r2SCAN gives Ta3MoC4 (space group Pm-3m, cubic) an energy of formation of -0.47 eV/atom.
G₀W₀@r2SCAN (with r2SCAN's spin-orbit coupling added) gives NaLuO2 (space group Fd-3m, cubic) a calculated least direct gap by G0W0 with spin-orbit coupling of 6.23 eV and a calculated excess of the least direct gap over the band gap by G0W0 with spin-orbit coupling of 0.00 eV.
PBEsol gives ZrTi2HfN4 (space group P4mm, tetragonal) a lowest optical phonon at the zone centre (negative if imaginary) of 133.0 cm⁻¹, a resistivity from phonons at 300 K (in the basal plane) of 26.06 μΩ cm, a resistivity from phonons at 300 K (along c) of 25.97 μΩ cm, an electron-phonon coupling constant λ of 1.076 and an electrons' mean free path at 300 K of 3.225 nm.
PBEsol predicts that LiAgF2 (space group Cm) (-2.4% uniaxial strain along [100]) (remark: doubtful: the differences between the cells may be largely numerical noise or rounding) has a hole mass (harmonic mean over directions) of 5.958 m_e.